We ran r2SCAN on monoclinic GeOSe in Cc and found that its ΔE_hull is 122 meV/atom, its E_coh is 4.03 eV per atom and its calculated density is 4.15 g/cm³.
We ran r2SCAN+rVV10 on monoclinic K₃AsBr₆ in P2₁/c and found that its ΔE_hull is 23 meV/atom, its E_coh is 2.84 eV per atom and its calculated density is 3.39 g/cm³.
We ran r2SCAN on Ca2Al2O5 in Fmmm and found that its ΔE_hull is 28 meV/atom, its E_coh is 6.12 eV per atom and its calculated density is 3.47 g/cm³. When Ca2Al2O5 (Ima2) is measured, the density is 3.481 g/cm³ (X-ray density).
We ran r2SCAN+rVV10 on tetragonal ReTeSeCl₄ in I4̄ and found that its ΔE_hull is 0.0 meV/atom, its E_coh is 3.39 eV per atom, its calculated density is 4.59 g/cm³ and its formation enthalpy with spin-orbit coupling is -0.742 eV per atom.